Calculated properties

When Ni3GeO8 (R-3m) is calculated with DFT-r2SCAN, the volume of the unit cell (hexagonal axes) is 368.6 Å³, the number of formula units Z is 3 and the volume per atom is 10.24 Å³.
We ran DFT-PBEsol on Al4P3Sb (R3m) and found that its volume of the unit cell (hexagonal axes, 24 atoms) is 538.5 Å³.
When IrHf2 (P4/mmm) is calculated with MS0, the volume of the unit cell (Z = 2) is 110.1 Å³ and the volume per atom is 18.35 Å³.
We ran DFT-PBE on braunite (Mn7SiO12) and found that its volume of the unit cell (Z = 8) is 1699 Å³ and its volume per atom is 10.62 Å³.